With HSE06, with r2SCAN's spin-orbit correction, we obtain for InAs3Se6 (P2_1/m) a calculated absorber energy bandgap (E_g) in the photodiode of 0.79 eV.

With HSE06, with r2SCAN's spin-orbit correction, we obtain for AlAuS2 (R-3m) a calculated absorber energy bandgap (E_g) in the photodiode of 2.43 eV.

With HSE06, with r2SCAN's spin-orbit correction, we obtain for SnMgP2 (I-42d) (wavelength: 470, thickness: 500, diameter: 20, bias: 1.2, gap: HSE06, bands: semilocal, hole mobility: 50) (remark: with an input set by hand) a calculated absorber energy bandgap (E_g) in the photodiode of 2.09 eV.